Task: estimate the r2SCAN meta-GGA result for CaNiSb (space group Pnma).
Answer: interband ε2 (0.5 eV) 35, interband ε2 (0.75 eV) 17, interband ε2 (1 eV) 9.5, interband ε2 (1.25 eV) 6.3, interband ε2 (1.5 eV) 6.6 and interband ε2 (2 eV) 9.0

Task: estimate the r2SCAN meta-GGA result for AuIn3Sn2S8 (space group R3m).
Answer: interband ε2 (0.5 eV) 0.28, interband ε2 (0.75 eV) 0.50, interband ε2 (1 eV) 7.5, interband ε2 (1.25 eV) 6.0, interband ε2 (1.5 eV) 2.9 and interband ε2 (2 eV) 4.8

Task: estimate the r2SCAN meta-GGA result for PuRh2Au (space group P4/mmm).
Answer: interband ε2 (0.5 eV) 27, interband ε2 (0.75 eV) 18, interband ε2 (1 eV) 13, interband ε2 (1.25 eV) 11, interband ε2 (1.5 eV) 15 and interband ε2 (2 eV) 18

Task: estimate the r2SCAN meta-GGA result for Ca4GaAl3 (space group Pmm2).
Answer: interband ε2 (0.5 eV) 12, interband ε2 (0.75 eV) 14, interband ε2 (1 eV) 21, interband ε2 (1.25 eV) 25, interband ε2 (1.5 eV) 29 and interband ε2 (2 eV) 13